{"formula": "Ba2PbO4", "sg": "Pbam", "xc": "r2SCAN-L", "calculated smallest direct gap [eV]": 1.672}
{"formula": "AsP5", "sg": "Cm", "case": "isolated sheet, 3-layer", "xc": "sX-LDA", "calculated smallest direct gap [eV]": 0.785}